Computed values

ScHfCo₄ (space group F4̄3m, no. 216) was studied in r2SCAN, where its free-carrier plasma frequency equals 3.67 eV, its r.m.s. Fermi speed equals 2.65 ×10⁵ m/s, its ρ0 × λ equals 11.6 ×10⁻¹⁶ Ω m² and its spin polarization P of the electric current equals 38 %.